DFT results

DFT-HSE06 predicts that Al3GaP2Bi2 [C2] has a density of 5.143 g/cm³, a mean distance to the nearest neighbour of 2.475 Å, a lattice constant a of 13.07 Å, a lattice constant b of 5.909 Å, a lattice constant c of 5.910 Å and a β of the conventional cell of 116.8 °.